r²SCAN gives tetragonal Y-Ag-Al compound YAg2Al2 (space group P4/nmm) a volume of the conventional unit cell (10 atoms) of 197.8 Å³.
r²SCAN gives monoclinic LaAsO3 (space group P21/m) a volume of the conventional unit cell of 141.9 Å³ and a number of atoms in the cell of 10.
PET-OMAD-S (machine-learned potential) predicts that orthorhombic AuHgTeI (space group Pmma) has a volume of the conventional unit cell (16 atoms) of 515.6 Å³.
r2SCANh predicts that triclinic Sr4Ag6HgCd(AsO4)6 (space group P-1) has a volume of the conventional unit cell of 613.6 Å³ and a number of formula units Z of 1.
r2SCAN+rVV10 predicts that monoclinic manganese molybdenum sulfide MnMoS4 (space group P2/m) has a volume of the conventional unit cell of 114.4 Å³ and a number of atoms in the cell of 6.
SevenNet-0 (machine-learned potential) gives LiFeSb (space group P4/nmm) a volume of the conventional unit cell (Z = 2) of 100.0 Å³.
PBEsol predicts that tetragonal Ag-Au-In compound Ag2AuIn (space group P4/mmm) has a volume of the conventional unit cell (4 atoms) of 71.18 Å³.
LDA predicts that orthorhombic rubidium sodium potassium hydride Rb2NaKH4 (space group Cmmm) has a volume of the conventional unit cell (16 atoms) of 333.2 Å³.
r²SCAN gives rhombohedral barium magnesium gallium carbide BaMgGa2C6 (space group R3m) a volume of the conventional unit cell (hexagonal axes) of 433.8 Å³ and a number of formula units Z of 3.
r2SCAN+rVV10 gives monoclinic Rb3YAs2S8 (space group P21) a volume of the conventional unit cell (Z = 2) of 767.5 Å³.
r2SCAN+rVV10 predicts that monoclinic molybdenum telluride MoTe3 (space group P21/c) has a volume of the conventional unit cell of 888.6 Å³, a number of atoms in the cell of 32 and a volume per atom of 27.77 Å³.
r2SCAN+rVV10 gives LiNbO3-type ZnSnO3 (space group R3c) a volume of the conventional unit cell (hexagonal axes, Z = 6) of 334.5 Å³.